Simulation summary

## orthorhombic HfNbW2Mo2 (Imm2, #44)
PBEsol results
unit cell volume: 208.0 Å³
number of atoms in the cell: 12
volume per atom: 17.33 Å³

## orthorhombic YCo2B2 (Fddd, #70)
SevenNet-l3i5 (machine-learned potential) results
volume of the conventional unit cell (Z = 8): 487.5 Å³

## tetragonal USiSe (I4/mmm, #139)
PBEsol results
cell volume V: 235.4 Å³
number of formula units Z: 4

## monoclinic Y2CuGe2 (C2/m, #12)
r2SCAN results
volume of the conventional unit cell: 403.8 Å³
number of atoms in the cell: 20

## monoclinic SnSe2 (tin(IV) selenide) (P21/c, #14)
r2SCAN+D3(BJ) results
conventional cell volume (Z = 4): 371.7 Å³
volume per atom: 30.97 Å³

## cubic SnO2 (stannic oxide) (Fd-3m, #227)
PBEsol results
unit cell volume: 686.7 Å³
number of atoms in the cell: 24

## Ti2NiPtGe2 (P-4m2)
HSE06 results
unit cell volume (6 atoms): 96.37 Å³

## cubic Cs2KAsF6 (Fm-3m, #225)
PET-MAD-S 1.6 (machine-learned potential) results
unit-cell volume: 785.9 Å³
number of formula units Z: 4

## tetragonal Ag2InGaTe4 (I-4, #82)
LDA results
volume of the unit cell: 487.4 Å³
number of formula units Z: 2

## rhombohedral PbSiP2 (R3m, #160)
PBE+D3(BJ) results
volume of the unit cell (hexagonal axes, Z = 3): 305.5 Å³

## rhombohedral BaSnF6 (barium hexafluorostannate) (R-3, #148)
HSE06 results
unit cell volume (hexagonal axes): 366.0 Å³
number of atoms in the cell: 24

## AgMgInF6 (P42nm)
r2SCAN results
unit-cell volume: 249.5 Å³
number of atoms in the cell: 18
volume per atom: 13.86 Å³

## orthorhombic CaWO4 (calcium tungsten oxide) (Pbcn, #60)
r2SCAN results
unit-cell volume: 325.4 Å³
number of formula units Z: 4

## monoclinic Sr2SI2 (C2/m, #12)
PET-OMAD-S+D3(BJ) (machine-learned potential) results
unit cell volume (10 atoms): 335.2 Å³

## monoclinic Ta3NbN4O4 (Cm, #8)
r2SCAN results
cell volume: 324.2 Å³
number of atoms in the cell: 24

## orthorhombic Ag2ZnSiSe2Te2 (Fmm2, #42)
PBEsol results
unit cell volume: 841.2 Å³
number of atoms in the cell: 32

## Ta2NiH3 (Fd-3m)
r2SCAN results
cell volume: 1743 Å³
number of formula units Z: 32
volume per atom: 9.080 Å³

## rock salt zinc(II) oxide (Fm-3m, #225)
r2SCAN+U results
unit-cell volume: 77.68 Å³
number of atoms in the cell: 8

## monoclinic InAl4P5 (Cm, #8)
PBE results
volume of the unit cell: 437.7 Å³
number of formula units Z: 2

## tetragonal ScNi4In8 (I4/mmm, #139)
r2SCAN results
cell volume: 473.5 Å³
number of formula units Z: 2

## monoclinic Sn5GeSi2C2 (Cm, #8)
PET-MAD-S 1.6 (machine-learned potential) results
cell volume V: 445.8 Å³
number of formula units Z: 2
volume per atom: 22.29 Å³

## orthorhombic ZnAl2O4 (zinc aluminate) (Pnma, #62)
MACE-MPA-0 (machine-learned potential) results
unit cell volume: 269.4 Å³
number of formula units Z: 4
volume per atom: 9.622 Å³

## triclinic Ga10Ge2O19 (P1, #1)
r2SCAN results
conventional cell volume (Z = 1): 389.4 Å³

## cubic PuGa (Pm-3m, #221)
PBEsol results
conventional cell volume (Z = 1): 42.26 Å³

## rhombohedral nickel subsulphide
PBE results
volume of the unit cell (hexagonal axes, 15 atoms): 202.3 Å³

## tetragonal K5PdAgO2 (P4/mmm, #123)
PBEsol results
unit cell volume (Z = 1): 257.0 Å³

## MgZnF4 (I41/amd)
SevenNet-0 (machine-learned potential) results
cell volume V: 254.4 Å³
number of formula units Z: 4

## monoclinic TiCl4 (titanic chloride) (P2/c, #13)
PET-MAD-S 1.6+D3(BJ) (machine-learned potential) results
conventional cell volume (10 atoms): 247.7 Å³

## NiAuIn4 (P4/mmm)
WC results
volume of the unit cell: 129.2 Å³
number of formula units Z: 1
volume per atom: 21.53 Å³

## monoclinic Cs2SnSe3 (C2/m, #12)
HSE06+D3 results
unit-cell volume: 909.4 Å³
number of formula units Z: 4

## tetragonal Cu2CdSiSe4 (I-42m, #121)
PET-OMat-S+D3(BJ) (machine-learned potential) results
conventional cell volume: 353.3 Å³
number of formula units Z: 2

## Al3Sn (I4/mmm)
r2SCAN results
remark: doubtful: it relaxed to a cell whose proportions differ from the given one's by over 8%
volume of the unit cell (8 atoms): 150.5 Å³
volume per atom: 18.81 Å³